Calculated properties

Q: What does MACE-MPA-0 (machine-learned potential) give for monoclinic AgBaCuSSe (space group C2/m, no. 12)?
A: The unit cell volume is 489.2 Å³ and the number of atoms in the cell is 20.

Q: What does DFT (r2SCAN) give for trigonal Mg<sub>7</sub>Zn<sub>2</sub> (space group P-3m1, no. 164)?
A: The unit cell volume (Z = 1) is 181.8 Å³.

Q: What does DFT (r2SCAN) give for rhombohedral Al<sub>14</sub>KTe<sub>2</sub>Th<sub>6</sub>Y<sub>2</sub> (space group R-3m, no. 166)?
A: The unit cell volume (hexagonal axes) is 1889 Å³, the number of formula units Z is 3 and the volume per atom is 25.19 Å³.

Task: estimate the DFT (r2SCAN) result for CaAgIn4 (space group Cmcm).
Answer: unit cell volume 594.5 Å³, number of formula units Z 4 and volume per atom 24.77 Å³

Task: estimate the DFT (r2SCAN) result for Gd2W3O12 (space group C2/c).
Answer: unit cell volume (68 atoms) 943.8 Å³

Q: What does DFT (r2SCAN) give for cubic CuLiS (space group F-43m, no. 216)?
A: The unit cell volume (12 atoms) is 169.2 Å³ and the volume per atom is 14.10 Å³.

Q: What does SevenNet-l3i5 (machine-learned potential) give for hexagonal MoP<sub>4</sub>TaW<sub>2</sub> (space group P-6m2, no. 187)?
A: The unit cell volume is 119.6 Å³, the number of atoms in the cell is 8 and the volume per atom is 14.95 Å³.

Q: What does DFT (LDA) give for tetragonal Al<sub>2</sub>MoNi (space group P4mm, no. 99)?
A: The unit cell volume (4 atoms) is 54.21 Å³.

Task: estimate the CHGNet 0.3.0 (machine-learned potential) result for monoclinic Co<sub>3</sub>H<sub>8</sub>O<sub>12</sub>P<sub>2</sub> (space group P2<sub>1</sub>/c, no. 14).
Answer: unit cell volume 447.8 Å³ and number of formula units Z 2

Q: What does r2SCAN+rVV10 give for tetragonal Ba<sub>2</sub>HSb (space group P4/nmm, no. 129)?
A: The unit cell volume is 253.4 Å³, the number of formula units Z is 2 and the volume per atom is 31.67 Å³.

Q: What does AM05 give for cubic AlPd<sub>2</sub>V (space group Fm-3m, no. 225) (remark: not the ground state)?
A: The unit cell volume is 228.0 Å³, the number of atoms in the cell is 16 and the volume per atom is 14.25 Å³.

Q: What does PET-OMat-S (machine-learned potential) give for Fe7CoPtNi5 (space group P4mm)?
A: The unit cell volume is 160.3 Å³, the number of atoms in the cell is 14 and the volume per atom is 11.45 Å³.

Task: estimate the DFT-PBEsol result for trigonal BaCd<sub>2</sub>P<sub>2</sub> (space group P-3m1, no. 164).
Answer: unit cell volume (Z = 1) 124.1 Å³

Task: estimate the DFT (r2SCAN) result for Sc2YInAl2N6 (space group P1).
Answer: unit cell volume (Z = 1) 161.6 Å³

Task: estimate the DFT (r2SCAN) result for trigonal Cs<sub>3</sub>O<sub>14</sub>V<sub>5</sub> (space group P31m, no. 157).
Answer: unit cell volume (22 atoms) 383.0 Å³ and volume per atom 17.41 Å³

Q: What does DFT (r2SCAN) give for tetragonal Al<sub>3</sub>NiY<sub>4</sub> (space group P4/mmm, no. 123)?
A: The unit cell volume (8 atoms) is 178.9 Å³.

Task: estimate the PET-OMat-S (machine-learned potential) result for fluorite-type O<sub>2</sub>Si.
Answer: unit cell volume (Z = 4) 96.41 Å³ and volume per atom 8.034 Å³

Task: estimate the DFT-PBEsol result for tetragonal BiSb<sub>4</sub>Sn<sub>5</sub> (space group I4/mmm, no. 139).
Answer: unit cell volume 573.3 Å³, number of formula units Z 2 and volume per atom 28.67 Å³

Q: What does r2SCAN+rVV10 give for tetragonal Fe<sub>2</sub>SnTa<sub>2</sub>Te (space group P-4m2, no. 115)?
A: The unit cell volume is 102.7 Å³ and the number of formula units Z is 1.

Task: estimate the DFT (r2SCAN) result for tetragonal AgBr<sub>2</sub>K<sub>3</sub> (space group I4/mmm, no. 139).
Answer: unit cell volume (12 atoms) 452.3 Å³

Task: estimate the DFT-PBEsol result for orthorhombic CSiW<sub>2</sub> (space group Pmm2, no. 25).
Answer: unit cell volume 51.63 Å³ and number of formula units Z 1

Task: estimate the DFT (LDA) result for Bi2S2Se (space group R-3m).
Answer: unit cell volume (hexagonal axes) 379.7 Å³, number of atoms in the cell 15 and volume per atom 25.31 Å³

Task: estimate the PET-OMat-S (machine-learned potential) result for rhombohedral Ag<sub>2</sub>GaSr (space group R-3m, no. 166).
Answer: unit cell volume (hexagonal axes) 302.3 Å³, number of atoms in the cell 12 and volume per atom 25.19 Å³

Q: What does DFT-PBEsol give for trigonal NaRhS<sub>2</sub> (space group P-3m1, no. 164)?
A: The unit cell volume (Z = 1) is 70.16 Å³.

Q: What does rVV10 give for orthorhombic MoSe<sub>4</sub>Zr (space group Pmmn, no. 59)?
A: The unit cell volume is 280.4 Å³ and the number of formula units Z is 2.

Task: estimate the DFT (r2SCAN) result for monoclinic O<sub>4</sub>WY (space group P2/c, no. 13).
Answer: unit cell volume (Z = 2) 145.9 Å³

Q: What does DFT (r2SCAN) give for Cs2Ti2O5 (space group C2/m)?
A: The unit cell volume is 323.2 Å³, the number of formula units Z is 2 and the volume per atom is 17.95 Å³.

Task: estimate the DFT-PBEsol result for monoclinic AlO<sub>3</sub>Y (space group P2<sub>1</sub>/m, no. 11).
Answer: unit cell volume 133.2 Å³ and number of atoms in the cell 10

Q: What does DFT-PBEsol give for tetragonal Pd<sub>2</sub>Te<sub>2</sub>Ti (space group P-4m2, no. 115)?
A: The unit cell volume (Z = 1) is 114.1 Å³ and the volume per atom is 22.82 Å³.

Task: estimate the MACE-MPA-0 (machine-learned potential) result for rhombohedral S<sub>3</sub>V<sub>2</sub> (space group R-3c, no. 167).
Answer: unit cell volume (hexagonal axes, 30 atoms) 480.9 Å³

Task: estimate the DFT (r2SCAN) result for Ca4CrN4 (space group Pnma).
Answer: unit cell volume (Z = 4) 593.3 Å³ and volume per atom 16.48 Å³

Q: What does PET-OMat-S (machine-learned potential) give for trigonal LaN<sub>2</sub>V (space group P3<sub>1</sub>21, no. 152)?
A: The unit cell volume (12 atoms) is 180.3 Å³ and the volume per atom is 15.03 Å³.